Formula  Space group  Functional  Result
Ca14 La1 Sr1  P4/mmm  r²SCAN  electric field gradient Vzz at Sr -1.02 ×10²¹ V/m²; Sr quadrupolar asymmetry parameter ηQ 0.30; magnitude of e²qQ/h at the Sr site 7.53 MHz; maximum strontium nuclear quadrupole resonance (NQR) frequency 1.25 MHz; electric field gradient Vzz at La -0.66 ×10²¹ V/m²; La quadrupolar asymmetry parameter ηQ 0.34
Al1 B2 Mn5 Ta2  P4/mbm  r²SCAN  electric field gradient Vzz at Ta 11.3 ×10²¹ V/m²; Ta quadrupolar asymmetry parameter ηQ 0.16; magnitude of e²qQ/h at the Ta site 869 MHz; maximum tantalum nuclear quadrupole resonance (NQR) frequency 186 MHz; electric field gradient Vzz at Al 0.23 ×10²¹ V/m²; Al quadrupolar asymmetry parameter ηQ 0.00